crystal & space group & method & result \\
\hline
Rb3U2O5F2 & Cmcm & r2SCAN+U & nearest neighbours (U–O) 2.13 Å; nearest neighbours (U–F) 2.34 Å; nearest neighbours (Rb–F) 2.78 Å; nearest neighbours (Rb–O) 3.03 Å \\
Hf₂RuGa₃ & P6₃/mmc & r²SCAN & nearest neighbours (Ga–Ga) 2.56 Å; nearest neighbours (Ru–Ga) 2.59 Å; nearest neighbours (Hf–Ga) 2.97 Å \\
TaPtTe₅ & Cmcm & r2SCAN+rVV10 & nearest neighbours (Pt–Te) 2.67 Å; nearest neighbours (Ta–Te) 2.83 Å \\
V₁₂O₂₉ & C2/m & r²SCAN & nearest neighbours (V–O) 1.55 Å \\
V3Te4 & C2/m & r²SCAN & nearest neighbours (V–Te) 2.74 Å \\
SrRhPdGe₂ & I-4m2 & r²SCAN & nearest neighbours (Pd–Ge) 2.49 Å; nearest neighbours (Rh–Ge) 2.49 Å; nearest neighbours (Sr–Ge) 3.33 Å \\
Sc4Mg3Zn & P4/mmm & r²SCAN & nearest neighbours (Sc–Zn) 2.91 Å; nearest neighbours (Sc–Mg) 3.10 Å \\
Hf8C4N & R-3m & r²SCAN & nearest neighbours (Hf–C) 2.26 Å; nearest neighbours (Hf–N) 2.30 Å \\
Sr₄Sn₄O₁₁ & P1 & r²SCAN & nearest neighbours (Sn–O) 2.00 Å; nearest neighbours (Sr–O) 2.46 Å \\
Y₄ZrIn₅ & P4/mmm & r²SCAN & nearest neighbours (Zr–In) 3.15 Å; nearest neighbours (Y–In) 3.28 Å \\
zirconolite (CaZrTi₂O₇) & C2/c & r²SCAN & nearest neighbours (Ti–O) 1.81 Å; nearest neighbours (Zr–O) 2.03 Å; nearest neighbours (Ca–O) 2.39 Å \\
RhIr₅Al₆ & Cmmm & r²SCAN & nearest neighbours (Ir–Al) 2.58 Å; nearest neighbours (Rh–Al) 2.58 Å \\
Zr2NiIr2CuAl2 & P-4m2 & r²SCAN & nearest neighbours (Ir–Al) 2.71 Å; nearest neighbours (Ni–Al) 2.71 Å; nearest neighbours (Zr–Ir) 2.71 Å; nearest neighbours (Zr–Ni) 2.71 Å; nearest neighbours (Cu–Al) 2.72 Å \\
Ni₂Pd₃O₈ & C2/m & r2SCAN+U & nearest neighbours (Ni–O) 1.94 Å; nearest neighbours (Pd–O) 1.97 Å \\
Cs2TeSe4 & C2/m & r2SCAN+rVV10 & nearest neighbours (Se–Se) 2.37 Å; nearest neighbours (Te–Se) 2.84 Å; nearest neighbours (Cs–Se) 3.65 Å \\
Ni₈PtAs₂ & Cm & r²SCAN & nearest neighbours (Ni–As) 2.28 Å; nearest neighbours (Ni–Pt) 2.51 Å \\
AgCrCl6 & C2/m & r2SCAN+U+rVV10 & nearest neighbours (Cr–Cl) 2.30 Å; nearest neighbours (Ag–Cl) 2.38 Å \\
HgPuI₃ & P-1 & r2SCAN+rVV10 & nearest neighbours (Pu–I) 3.08 Å; nearest neighbours (Hg–Hg) 3.21 Å \\
FeP₄ & C2/c & r²SCAN & nearest neighbours (Fe–P) 2.18 Å; nearest neighbours (P–P) 2.18 Å \\
rhombohedral C60 polymer (C) & R-3m & r2SCAN+rVV10 & nearest neighbours (C–C) 1.35 Å \\
BaAg2F8 & I-4 & r²SCAN & nearest neighbours (Ag–F) 1.90 Å; nearest neighbours (Ba–F) 2.56 Å \\
ScIrIn & P-62m & r²SCAN & nearest neighbours (Ir–In) 2.71 Å; nearest neighbours (Sc–Ir) 2.88 Å \\
Fe₃VSe₄ & P-4 & r²SCAN & nearest neighbours (Fe–Se) 2.42 Å; nearest neighbours (V–Se) 2.42 Å \\
LaPd2O4 & I41/a & r²SCAN & nearest neighbours (Pd–O) 2.00 Å; nearest neighbours (La–O) 2.47 Å \\